Crystal; Space group; Theory; Result
Y2Ni3IrAs4; P-4m2, No. 115; DFT (r2SCAN); "4s orbital population per As atom (occupied states) 1.6; occupied As 4s band center relative to the Fermi level -12.32 eV; 4p orbital population per As atom (occupied states) 3.7; occupied As 4p band center relative to the Fermi level -4.88 eV"
Sc3IrSi3; Pnma, No. 62; DFT (r2SCAN); "3d orbital population per Sc atom (occupied states) 1.9; occupied Sc 3d band center relative to the Fermi level -2.13 eV; 5d orbital population per Ir atom (occupied states) 8.1; occupied Ir 5d band center relative to the Fermi level -3.49 eV; 3p orbital population per Si atom (occupied states) 3.1; occupied Si 3p band center relative to the Fermi level -3.56 eV"
Ti2MnPtC; P4/mmm, No. 123; DFT (r2SCAN); "2p orbital population per C atom (occupied states) 3.5; occupied C 2p band center relative to the Fermi level -4.26 eV"
Sn3MoF9; Cc, No. 9; r2SCAN+U; "5s orbital population per Sn atom (occupied states) 1.7; band center ε_5s − E_VBM of occupied Sn states -3.60 eV; 5p orbital population per Sn atom (occupied states) 0.9; band center ε_5p − E_VBM of occupied Sn states -3.70 eV; 4d orbital population per Mo atom (occupied states) 3.8; band center ε_4d − E_VBM of occupied Mo states -2.35 eV"
Sn3As2Te6; R-3m, No. 166; r2SCAN+rVV10; "4p orbital population per As atom (occupied states) 3.0; band center ε_4p − E_VBM of occupied As states -4.27 eV; 5s orbital population per Te atom (occupied states) 1.8; band center ε_5s − E_VBM of occupied Te states -11.58 eV; 5p orbital population per Te atom (occupied states) 4.2; band center ε_5p − E_VBM of occupied Te states -3.18 eV"
Ca2Au3In6; P-62m; DFT (r2SCAN); "5d orbital population per Au atom (occupied states) 9.6; occupied Au 5d band center relative to the Fermi level -4.92 eV; 5s orbital population per In atom (occupied states) 1.2; occupied In 5s band center relative to the Fermi level -5.55 eV; 5p orbital population per In atom (occupied states) 2.3; occupied In 5p band center relative to the Fermi level -3.03 eV"
TlPbPS4; Pnma; r2SCAN+rVV10; "3p orbital population per P atom (occupied states) 2.8; 3p orbital population per S atom (occupied states) 4.6; band center ε_3p − E_VBM of occupied S states -2.17 eV"
CrTa2O5N; Pc, No. 7; r2SCAN+U; "2p orbital population per N atom (occupied states) 4.1; band center ε_2p − E_VBM of occupied N states -2.29 eV"
SrLaSn2; P4/mmm; DFT (r2SCAN); "5d orbital population per La atom (occupied states) 2.1; occupied La 5d band center relative to the Fermi level -2.17 eV; 4f orbital population per La atom (occupied states) 0.2; occupied La 4f band center relative to the Fermi level -1.18 eV; 5s orbital population per Sn atom (occupied states) 1.6; occupied Sn 5s band center relative to the Fermi level -7.10 eV"
In2Ga5Al; P-1, No. 2; DFT (r2SCAN); "4p orbital population per Ga atom (occupied states) 1.9; occupied Ga 4p band center relative to the Fermi level -3.73 eV; 3p orbital population per Al atom (occupied states) 1.9; occupied Al 3p band center relative to the Fermi level -4.33 eV"
MnSn5Se6; C2/m; r2SCAN+rVV10; "3d orbital population per Mn atom (occupied states) 5.3; band center ε_3d − E_VBM of occupied Mn states -3.66 eV; 5s orbital population per Sn atom (occupied states) 1.9; band center ε_5s − E_VBM of occupied Sn states -6.24 eV; 5p orbital population per Sn atom (occupied states) 1.7; 4p orbital population per Se atom (occupied states) 4.6"
MgScGaCl6; P-31c; r2SCAN+rVV10; "3d orbital population per Sc atom (occupied states) 1.5; 4s orbital population per Ga atom (occupied states) 2.0; band center ε_4s − E_VBM of occupied Ga states -2.48 eV; 4p orbital population per Ga atom (occupied states) 0.8; 3p orbital population per Cl atom (occupied states) 5.5; band center ε_3p − E_VBM of occupied Cl states -2.81 eV"